Q: What does r2SCAN meta-GGA give for In3Ag7 (C2/m, #12)?
A: The unit cell volume (Z = 2) is 373.2 Å³ and the volume per atom is 18.66 Å³.

Q: What does r²SCAN+rVV10 give for AlLa2BaO4N (I4/mcm, #140)?
A: The unit cell volume (36 atoms) is 546.8 Å³.

Q: What does r2SCAN meta-GGA give for BaIn2ZrSe6 (C2/m)?
A: The unit cell volume (20 atoms) is 557.4 Å³.

Q: What does HSE06 hybrid DFT give for FeBi2TiO6 (R3, #146)?
A: The unit cell volume (hexagonal axes, Z = 3) is 388.0 Å³.

Task: estimate the r2SCAN meta-GGA result for SnCa4Te5 (I4/mmm, #139).
Answer: unit cell volume 651.2 Å³, number of atoms in the cell 20 and volume per atom 32.56 Å³

Task: estimate the r²SCAN+SOC result for Ru4C2SSe (P-6m2, #187).
Answer: unit cell volume 103.1 Å³, number of formula units Z 1 and volume per atom 12.88 Å³

Q: What does DFT (PBEsol) give for InB3N4 (Cm, #8)?
A: The unit cell volume is 162.5 Å³, the number of atoms in the cell is 16 and the volume per atom is 10.15 Å³.

Task: estimate the mBEEF result for karrooite (Ti2MgO5) (Cmcm, #63).
Answer: unit cell volume (32 atoms) 362.1 Å³

Q: What does r²SCAN+D3(BJ) give for Ir3Ta (R-3m, #166)?
A: The unit cell volume (hexagonal axes, 36 atoms) is 527.7 Å³ and the volume per atom is 14.66 Å³.

Q: What does r2SCAN meta-GGA give for Mg3CuO4 (R-3m, #166)?
A: The unit cell volume (hexagonal axes) is 222.8 Å³ and the number of atoms in the cell is 24.

Task: estimate the LAK result for NaSbTe2 (R-3m, #166).
Answer: unit cell volume (hexagonal axes) 398.8 Å³ and number of formula units Z 3

Q: What does r²SCAN+rVV10 give for AgNdBaTe3 (Cmcm, #63)?
A: The unit cell volume (24 atoms) is 798.0 Å³ and the volume per atom is 33.25 Å³.

Task: estimate the DFT (PBE) result for Ni3Co2La (P6/mmm, #191).
Answer: unit cell volume 86.34 Å³ and number of atoms in the cell 6

Q: What does SevenNet-l3i5 (machine-learned potential) give for Bi2SrO6 (P-31m, #162)?
A: The unit cell volume is 150.6 Å³, the number of formula units Z is 1 and the volume per atom is 16.73 Å³.

Q: What does r²SCAN+D3(BJ)-ATM give for Mg2Zn3O5 (C2)?
A: The unit cell volume is 234.3 Å³ and the number of formula units Z is 2.

Q: What does r2SCAN meta-GGA give for Al4Ga2La (Cmmm, #65)?
A: The unit cell volume (Z = 2) is 268.5 Å³.

Q: What does r2SCAN meta-GGA give for TiY4N5 (I4/mmm, #139)?
A: The unit cell volume (20 atoms) is 273.0 Å³ and the volume per atom is 13.65 Å³.

Task: estimate the PBE+D3 result for hexagonal Li3Sb (P6_3/mmc, #194).
Answer: unit cell volume (8 atoms) 152.0 Å³

Task: estimate the DFT (PBEsol) result for Ga3Ag4 (Cm, #8).
Answer: unit cell volume 232.6 Å³ and number of formula units Z 2

Q: What does r2SCAN meta-GGA give for Sn3ZnPd4La4 (Pm, #6)?
A: The unit cell volume is 286.6 Å³ and the number of atoms in the cell is 12.

Q: What does r2SCAN meta-GGA give for ZnHg2Mg2Te5 (R3m, #160)?
A: The unit cell volume (hexagonal axes) is 1003 Å³ and the number of atoms in the cell is 30.

Q: What does r²SCAN+rVV10 give for ScTlS2 (P6_3/mmc, #194)?
A: The unit cell volume (8 atoms) is 182.5 Å³.

Task: estimate the PET-OMAD-S (machine-learned potential) result for RuW (Pmma, #51).
Answer: unit cell volume 58.02 Å³ and number of atoms in the cell 4

Task: estimate the r2SCAN meta-GGA result for Al32O47 (P2).
Answer: unit cell volume 678.6 Å³ and number of formula units Z 1